Computed values

At the HSE06+D3 level, SnAu2Se2S [Cmc2_1] shows a volume of the unit cell of 586.8 Å³ and a number of atoms in the cell of 24. According to DFT-r2SCAN, Mn5Ge2 [C2/c] has a cell volume of 413.7 Å³ and a number of atoms in the cell of 28. According to DFT-PBE, gamma-germanium nitride [Fd-3m] has a volume of the unit cell (56 atoms) of 574.3 Å³. At the r2SCAN+SOC level, Al2TaTi3N2 [P3m1] shows a unit cell volume of 105.9 Å³ and a number of formula units Z of 1. At the r2SCAN+D4 level, Ge2MoCl7 [P3] shows a volume of the unit cell of 575.4 Å³ and a number of formula units Z of 2. According to DFT-r2SCAN, silver sulfide [Pn-3m] has a cell volume of 156.1 Å³ and a number of atoms in the cell of 6. According to EAM (force field), Cu2NiTa [Pmmn] has a unit-cell volume (Z = 2) of 99.90 Å³ and a volume per atom of 12.49 Å³. According to HSE06+D3, K2GeBr6 [Fm-3m] has a unit cell volume (36 atoms) of 1059 Å³. According to DFT-r2SCAN, CaZr2O2 [R-3m] has a unit cell volume (hexagonal axes, 15 atoms) of 225.6 Å³. According to DFT (LDA), K2PdPt2Te4 [Fmmm] (remark: doubtful: it relaxed to a cell whose proportions differ from the given one's by over 8%) has a volume of the unit cell (36 atoms) of 990.1 Å³. At the DFT-PBEsol level, hcp zinc [P6_3/mmc] shows a conventional cell volume of 28.42 Å³ and a number of atoms in the cell of 2. According to DFT-PBEsol, NiAs-type magnesium selenide [P6_3/mmc] has a unit cell volume of 81.15 Å³ and a number of formula units Z of 2.